[DFT (PBEsol)] rhombohedral Sr3Sb2O8 (space group R-3m, no. 166), under biaxial strain of +1% in the (0001) plane: theoretical smallest direct gap = 2.521 eV
[r2SCAN meta-GGA] orthorhombic SnFe3 (space group Pmmn, no. 59): resistivity times mean free path along worst axis = 16.4 ×10⁻¹⁶ Ω m², spin polarisation of current = 87 %
[DFT-LDA] hexagonal CuMo (space group P6_3/mmc, no. 194): density of states within about 0.2 eV of the Fermi level = 1.161 states/eV per atom, mean Fermi velocity = 2.685 10⁵ m/s
[HSE06+D3(BJ)] C2H9N4Se4P (space group Cc) (remark: doubtful: it includes the strain energy of another functional's geometry): formation energy = -0.2 eV/atom